Simulation summary

monoclinic EuHg7GaP15 (space group Cm) / r²SCAN+rVV10 (remark: the magnetic order is undecided) / total magnetic moment 7.0 μB/formula unit
monoclinic WCo4Rh4 (space group Cm) / r2SCAN (remark: another spin order may be lower) / total magnetic moment per formula unit 8.95 μB